DFT results

PdAlCr4S8 [I-4m2]
functional: r²SCAN
C_V at 50 K: 46 J/(mol K)
C_V at 100 K: 143 J/(mol K)
C_V at 200 K: 262 J/(mol K)
C_V at 298 K: 304 J/(mol K)
C_V at 600 K: 337 J/(mol K)
C_V at 1000 K: 344 J/(mol K)